First-principles data

| crystal | symmetry | system | theory | remark | result |
|---|---|---|---|---|---|
| SrY$_{2}$Si$_{2}$S$_{8}$ | Cc | - | r2SCAN meta-GGA | - | gap slope with pressure -26.3 meV/GPa; calculated gap slope with log volume 1.15 eV; calculated least direct gap slope with log volume 0.81 eV; hydrostatic bulk modulus 43.8 GPa |
| GaTaO4 | C2/m | electrons | r2SCAN + SOC | - | Seebeck coefficient at 300 K (doping 1e+18 per cm³) -584 μV/K; Seebeck coefficient at 300 K (doping 1e+19 per cm³) -387 μV/K; Seebeck coefficient at 300 K (doping 1e+20 per cm³) -198 μV/K; Seebeck coefficient at 300 K (doping 1e+21 per cm³) -58 μV/K |
| LiCo$_{2}$O$_{4}$ | C2/c | - | r2SCAN+U | - | field gradient Vzz (Li) -0.026 ×10²¹ V/m²; field gradient's asymmetry (Li) 0.29; quadrupole coupling size (Li) 0.025 MHz; highest NQR line (Li) 0.013 MHz |
| SrMn$_{3}$(PO$_{4}$)$_{3}$ | Imma | - | r2SCAN+U | - | elastic constant (C11) 196 GPa; elastic constant (C12) 79.2 GPa; elastic constant (C13) 67.1 GPa; elastic constant (C22) 162 GPa; elastic constant (C23) 61.1 GPa; elastic constant (C33) 188 GPa |
| MoAlB$_{4}$ | P6/mmm | - | DFT (PBEsol) | - | lattice constant a 2.969 Å; lattice constant c 6.706 Å; density 5.390 g/cm³; mean distance to the nearest neighbour 1.942 Å; shortest distance from B to its first shell of neighbours 1.714 Å; longest distance from B to its first shell of neighbours 1.714 Å |
| MoNiP | P-62m | Mo and Ni on each other's sites, charge: 0 | r2SCAN meta-GGA | - | energy to exchange two nearby atoms 1.39 eV |
| La$_{2}$NiCu$_{3}$Sn$_{4}$ | P$\bar{4}$m2 | - | r2SCAN meta-GGA | - | unscreened plasma energy of free electrons 4.25 eV; least unscreened plasma energy over polarisations 3.15 eV; lowest plasmon 13.18 eV; plasmonic quality −ε1/ε2 at 633 nm 0.07; sunlight absorbed by an opaque piece 42 %; daylight through a 10 nm film 28 % |
| crystalline Ta3ZrN4 on amorphous Al2O3 with 2 O/nm² between them | - | - | r2SCAN with HSE06 band edges | a learned potential made the glass; doubtful | hole barrier 3.10 eV |
| CsEr2Cu3S5 | Cmcm | - | HSEsol | - | formation energy -1.48 eV/atom |
| Cd$_{2}$P$_{6}$O$_{17}$ | P2$_{1}$/c | $\mathrm{Cd_{i}}$ defect, in the growth regime where the defect forms most readily | r2SCAN with HSE06 band edges | further charges may be stable; By its imaginary polar vibration the perfect crystal would distort at 0 K, and these numbers are for the undistorted form | formation energy with Fermi level at valence band top (charge +2) -4.42 eV; formation energy with Fermi level at valence band top (charge +1) -0.37 eV; formation energy with Fermi level at valence band top (charge 0) 3.67 eV |
| CeNa2F6 | P321 | - | r2SCAN meta-GGA | - | electron density of states mass 28 m_e; effective density of conduction states at 300 K 3.7e+21 per cm³; distance to the next conduction band 0.04 eV; hole mass 5.2 m_e; hole density of states mass 16 m_e; effective density of valence states at 300 K 1.6e+21 per cm³ |
| Sr$_{2}$CaO$_{3}$ | P$\bar{3}$m1 | electrons | HSE06 + SOC | - | Seebeck coefficient at 300 K (doping 1e+18 per cm³) -519 μV/K; Seebeck coefficient at 300 K (doping 1e+19 per cm³) -322 μV/K; Seebeck coefficient at 300 K (doping 1e+20 per cm³) -142 μV/K; Seebeck coefficient at 300 K (doping 1e+21 per cm³) -36 μV/K |
| PtAuIn2 | P-3m1 | - | r2SCAN meta-GGA | - | mean Bader charge (Pt) -0.94 e; mean Bader charge (Au) -0.68 e; mean Bader charge (In) 0.81 e |
| Ni$_{7}$AlP | Pmmm | - | r2SCAN meta-GGA | the magnetic order is undecided | net magnetic moment 0.00 μB/atom |
| Ti2CS | P63/mmc | electrons | r2SCAN + SOC | The undoped crystal's own electrons and holes change the coefficient by 10 μV/K or more up to 10²¹ per cm³ at 300 K, up to 10²¹ at 600 K and up to 10²¹ at 900 K, and the second set's often at heavier doping and lower temperature too. Those values hang on the overlap, and on giving electrons and holes the same relaxation time. r2SCAN can close a real gap | Seebeck coefficient at 900 K (doping 1e+18 per cm³) -28 μV/K; Seebeck coefficient at 900 K (doping 1e+19 per cm³) -28 μV/K; Seebeck coefficient at 900 K (doping 1e+20 per cm³) -30 μV/K; Seebeck coefficient at 900 K (doping 1e+21 per cm³) -39 μV/K |
| ZrVO$_{4}$ | P2$_{1}$/c | - | r2SCAN+U | - | electrons per atom (filled shells, Zr 4d) 1.7; band centre from the valence band top (filled shells, Zr 4d) -4.29 eV; electrons per atom (filled shells, V 3d) 2.9; band centre from the valence band top (filled shells, V 3d) -3.17 eV; electrons per atom (filled shells, O 2p) 4.9; band centre from the valence band top (filled shells, O 2p) -3.27 eV |
| CuMnIn$_{2}$Te$_{4}$ | I$\bar{4}$2m | - | r2SCAN+rVV10 | - | sizes of spin moments (with spin-orbit coupling, Mn) 4.21 μB; net spin moment (with spin-orbit coupling) 4.36 μB per formula unit |
| LiMo$_{2}$SbO$_{8}$(001) surface | C2/c | terminated by half a layer of LiO$_{2}$, with O beneath, from the bulk band edges | HSE06 hybrid DFT | - | surface electron affinity 5.21 eV |
| AgScO$_{2}$ | P6$_{3}$/mmc | - | HSE06 hybrid DFT | - | formation energy -2.39 eV/atom |
| ordered LaZnSi$_{0.5}$Ge$_{0.5}$ | P$\bar{6}$m2 | - | DFT (PBEsol) | - | volume 22.0 Å³/atom |
| C21H16O | P-1 | - | r2SCAN+rVV10 | - | formation energy -0.03 eV/atom |
| CdIn$_{2}$I$_{2}$Br$_{2}$ | C2/m | - | HSE06 hybrid DFT | - | calculated layer band gap 2.87 eV |
| La2SnO5 | Pnma | - | r2SCAN meta-GGA | - | rms displacement along one axis at 0 K (La) 0.036 Å; rms displacement along one axis at 0 K (Sn) 0.031 Å; rms displacement along one axis at 0 K (O) 0.060 Å |
| imiterite (Ag$_{2}$HgS$_{2}$) | - | - | r2SCAN+rVV10 | - | calculated band gap 0.90 eV |
| potassium hydrogen selenite (KHSeO$_{3}$) | P$\bar{1}$ | electrons | HSE06 + SOC | - | Seebeck coefficient at 300 K (doping 1e+18 per cm³) -608 μV/K; Seebeck coefficient at 300 K (doping 1e+19 per cm³) -411 μV/K; Seebeck coefficient at 300 K (doping 1e+20 per cm³) -219 μV/K; Seebeck coefficient at 300 K (doping 1e+21 per cm³) -71 μV/K |
| CsSmZnTe3 | Cmcm | - | r2SCAN+rVV10 | - | isochoric specific heat at 298 K 0.200 J/(g K) |
| AgInP2O7 | P21/c | - | r2SCAN meta-GGA | - | electrons per atom (filled shells, P 3p) 1.1; band centre from the valence band top (filled shells, P 3p) -5.96 eV; electrons per atom (filled shells, O 2p) 5.0; band centre from the valence band top (filled shells, O 2p) -3.61 eV |
| ordered Mg$_{0.8}$Hg$_{0.2}$S | R3m | 300 K | r2SCAN meta-GGA | - | lattice thermal conductivity (a) 9.0 W/(m K); lattice thermal conductivity (b) 9.0 W/(m K); lattice thermal conductivity (c) 1.2 W/(m K) |
| NaCaAlSi$_{2}$O$_{7}$ | P2$_{1}$ | - | r2SCAN meta-GGA | - | shear modulus 49 GPa; Young's modulus 124 GPa |
| Na$_{4}$PbGe$_{2}$S$_{6}$ | C2 | - | r2SCAN shifted to the HSE06 gap | - | refractive index at 589 nm (perpendicular to the ab plane) 2.40; refractive index at 589 nm (along b) 2.46; refractive index at 589 nm (along a) 2.46 |
| AgHfGeO$_{5}$ | C2/c | - | HSE06 hybrid DFT | - | calculated least direct gap 2.24 eV; calculated band gap with spin-orbit coupling 2.11 eV |
| Th3P4-type La$_{3}$Se$_{4}$ | - | - | r2SCAN+rVV10 | without LO-TO splitting | highest zone-center phonon frequency 169 cm-1 |